DFT results

Crystal; Space group; System; Functional; Remark; Result
trigonal BaRhTeO6; P312, #149; -; r2SCAN; -; "E above hull 7 meV/atom; E_coh 4.59 eV atom⁻¹; density 5.58 g cm⁻³; formation enthalpy with spin-orbit coupling -1.605 eV atom⁻¹"
monoclinic Ag2TcCl4F2; C2/m, #12; -; r²SCAN+rVV10 shifted to the HSE06 gap; -; "calculated absorption threshold measured from the band-gap energy 0.14 eV; direct absorption edge (α = 10 μm⁻¹) 3.26 eV; linear absorption coefficient (direct transitions, 589 nm) 0.00 per μm; ideal solar conversion efficiency of a 0.5 micron thick PV cell without phonon-assisted absorption 5.9 %"
cubic NaPrTe2; Fd-3m, #227; vacancy on the praseodymium sublattice; r²SCAN+rVV10 with HSE06 band edges; "further charges may be stable; 4f levels left out"; "(2-/3-) CTL above the VBM 0.84 eV; (2-/3-) CTL below the CBM 0.79 eV"
triclinic C16H14N4O2S; P-1, #2; -; r²SCAN+rVV10 shifted to the HSE06 gap; -; "refractive index n at 11° from [100] (λ = 589 nm) 1.59; n(589 nm, E nearly ⊥ ac) 1.97; refractive index (589 nm, 7° from c) 2.14"
hexagonal ZrZnSi; P-6m2, #187; -; r2SCAN; -; mean interband ε″ (800–2500 nm) 35
monoclinic Dy2OS2; P21/c, #14; dysprosium-site thulium, 4e (0.08, 0.14, 0.32); r²SCAN with HSE06 band edges; 4f levels left out; "(+/0) CTL above the VBM 0.09 eV; (+/0) CTL below the CBM 3.46 eV"
Ba2MnTeSe2; Pnma; -; HSE06; -; calculated energy band gap 2.21 eV
cubic ordered Cd0.75Zn0.25Se; P-43m, #215; (110)-oriented surface; r2SCAN; -; specific surface energy 0.37 J/m²
tetragonal La2Ni2O5; P42/m, #84; -; HSE06; -; "calculated min. direct gap 3.32 eV; bandgap calculated with spin–orbit coupling (SOC) 3.31 eV"
rutile (TiO2); -; -; HSE06; -; softest optical mode frequency at q = 0 (negative if unstable) 76.31 cm⁻¹
monoclinic Cs2Zn(SO4)2·6H2O; P21/c, #14; -; r2SCAN; -; r²SCAN energy gap without spin-orbit interaction 5.56 eV
rhombohedral Ta4Nb3Ni6; R-3m, #166; -; r2SCAN; -; ΔEf -0.25 eV atom⁻¹
triclinic C23H32O6; P1, #1; -; r²SCAN+rVV10; -; "first-order pressure coefficient of the electronic gap 15.5 meV/GPa; calculated band gap volume deformation potential -0.22 eV; calculated derivative of the smallest direct gap with respect to ln V -0.26 eV; bulk modulus under hydrostatic loading 14.0 GPa"
Co2WSi3; P-4m2; -; optB86b-vdW; -; softest optical mode frequency at q = 0 (negative if unstable) 190.0 cm⁻¹
cubic Ni7Al; Fm-3m, #225; -; r2SCAN; -; "μ_0M_s 0.54 T; spin polarization at the Fermi level -64 %"
Fm-3m manganese(II) oxide (100)/Fddd scandium(III) sulfide (001) junction; -; -; r²SCAN+rVV10; -; "interfacial work of separation 1.12 J/m²; d_min (film–substrate) 2.02 Å; interface dipole -1.04 eV"